Computed values

* ScAg8 (space group I4/mmm): BLYP density of states within about 0.2 eV of the Fermi level 0.523 states/eV per atom
* Ni2Ge (space group P63/mmc): MS2 density of states within about 0.2 eV of the Fermi level 0.605 states/eV per atom